HSE06 run on CdY4Zn2Al in R-3m finished: formation energy from the elements = -0.43 eV atom⁻¹
LDA run on Hf2SnS5Se in P3m1 finished: formation energy from the elements = -1.33 eV atom⁻¹
BEEF-vdW run on Hf4CoGa3 in Pmm2 (remark: doubtful: it includes the strain energy of another functional's geometry) finished: formation energy from the elements = -0.42 eV atom⁻¹
vdW-DF-cx run on PoBiBr in P3m1 finished: formation energy from the elements = -0.65 eV atom⁻¹
HSE06 run on PbHf3O8 in P2 finished: formation energy from the elements = -2.88 eV atom⁻¹
HSE06+D3 run on ZnBe3Te4 in Pmn2_1 finished: formation energy from the elements = -0.46 eV atom⁻¹
r2SCAN run on Sn5C2Si3 in R3m finished: formation energy from the elements = 0.83 eV atom⁻¹
PET-OMAD-S (machine-learned potential) run on Re2GaC in P6_3/mmc finished: formation energy from the elements = 0.25 eV atom⁻¹
revTPSS run on Ag3TiF7 in R3m finished: formation energy from the elements = -1.95 eV atom⁻¹
r2SCAN run on Sr6Sn5N2 in Pmmn finished: formation energy from the elements = -0.73 eV atom⁻¹
r2SCAN+rVV10 run on C14H16MgN2O12 in P-1 finished: formation energy from the elements = -0.59 eV atom⁻¹
r2SCAN run on MgTiAgAu in F-43m finished: formation energy from the elements = -0.28 eV atom⁻¹